First-principles data

r2SCAN+U+rVV10 predicts that rhombohedral CrCl$_3$ has an E$_{exf}$ of 12.9 meV/Å².